Simulation summary

Task: estimate the SevenNet-l3i5 (machine-learned potential) result for HfZrO4 (space group Pmmn).
Answer: cell volume (12 atoms) 138.1 Å³

Task: estimate the r²SCAN result for Cr3Fe4 (space group I4/mmm).
Answer: cell volume (14 atoms) 170.9 Å³

Q: What does r2SCAN+rVV10 give for cotunnite-type SnCl2 (space group Pnma)?
A: The cell volume is 314.3 Å³ and the number of atoms in the cell is 12.

Q: What does r²SCAN give for Rb4As2O7 (space group C2)?
A: The cell volume is 495.3 Å³ and the number of atoms in the cell is 26.

Q: What does LDA give for trigonal GeSnS2Te2 (space group P-3m1)?
A: The cell volume is 136.5 Å³ and the number of formula units Z is 1.

Q: What does r2SCAN+rVV10 give for tetragonal NpOF4 (space group I4/m)?
A: The cell volume is 172.7 Å³ and the number of atoms in the cell is 12.

Q: What does r²SCAN give for Mn3Ni24Ge4Sb (space group Pm-3m)?
A: The cell volume (32 atoms) is 361.9 Å³.

Q: What does SevenNet-0 (machine-learned potential) give for orthorhombic LiAlPb2O6 (space group Pmm2)?
A: The cell volume is 139.6 Å³, the number of formula units Z is 1 and the volume per atom is 13.96 Å³.

Q: What does r2SCAN+D3(BJ)-ATM give for orthorhombic BeCa2O3 (space group Imm2)?
A: The cell volume (12 atoms) is 136.3 Å³.

Task: estimate the GGA-PBE result for trigonal Li6In5Sn (space group P3m1).
Answer: cell volume (12 atoms) 253.8 Å³ and volume per atom 21.15 Å³

Q: What does HSE06+D3(BJ) give for monoclinic C16H6Cl2N4 (space group P2_1/c)?
A: The cell volume is 640.6 Å³, the number of atoms in the cell is 56 and the volume per atom is 11.44 Å³.

Q: What does GGA-PBE give for trigonal RbAg3O2 (space group P-3m1)?
A: The cell volume is 154.2 Å³ and the number of formula units Z is 1.

Task: estimate the r²SCAN result for rhombohedral RbPF6 (space group R-3m).
Answer: cell volume (hexagonal axes, Z = 3) 355.0 Å³

Task: estimate the r²SCAN result for triclinic FePt8 (space group P-1).
Answer: cell volume 135.5 Å³ and number of atoms in the cell 9

Task: estimate the OFR2 result for rhombohedral LaAlS3 (space group R-3c).
Answer: cell volume (hexagonal axes, 30 atoms) 601.7 Å³

Q: What does PBE+U give for monoclinic TaCr3O8 (space group Pc)?
A: The cell volume is 259.7 Å³, the number of formula units Z is 2 and the volume per atom is 10.82 Å³.